Simulation summary

Q: What does r2SCAN give for Sr2PdHfO6 (P21/c) (at 300 K)?
A: The lattice thermal conductivity κ_L of an individual 100 nm crystallite along the a axis is 2.9 W m⁻¹ K⁻¹, the lattice thermal conductivity along the b axis within a single 100 nm grain is 3.0 W m⁻¹ K⁻¹ and the κ_L along c in a single 100 nm grain is 2.9 W m⁻¹ K⁻¹.